At the DFT-r2SCAN level, lithium fluorosilicate (Li<sub>2</sub>SiF<sub>6</sub>) (space group P-3m1) shows a net moment per formula unit of 0.00 μB.
At the r2SCAN+U level, La<sub>2</sub>MnO<sub>4</sub> (lanthanum manganese oxide) (space group I4/mmm) (remark: the magnetic order is undecided) shows a net moment per formula unit of 0.00 μB.
At the r2SCAN+rVV10 level, LiAgCl<sub>2</sub> (lithium silver chloride) (space group P4/mmm) shows a net moment per formula unit of 0.00 μB.
According to r2SCAN+rVV10, MnFe<sub>2</sub>MgN (manganese iron magnesium nitride) (space group P4/mmm) (remark: another spin order may be lower) has a net moment per formula unit of 8.18 μB.
At the r2SCAN+rVV10 level, K<sub>2</sub>MgZnAs<sub>2</sub> (potassium magnesium zinc arsenide) (space group Ibam) shows a net moment per formula unit of 0.00 μB.
According to DFT-r2SCAN, Hf<sub>4</sub>P<sub>2</sub>N<sub>3</sub> (space group R-3m) has a net moment per formula unit of 0.00 μB.
At the DFT-r2SCAN level, EuSbO<sub>2</sub>Br (space group Cmcm) shows a net moment per formula unit of 7.0 μB.
At the DFT-r2SCAN level, intermetallic Co<sub>5</sub>Ir<sub>2</sub> (space group C2/m) shows a net moment per formula unit of 11.61 μB.